DFT results

Formula & Symmetry & Theory & Shear modulus [GPa] & Young modulus [GPa] \\
\hline
orthorhombic La$_4$GeTe$_3$ & Cmmm, No. 65 & r2SCAN meta-GGA & 31 & 78 \\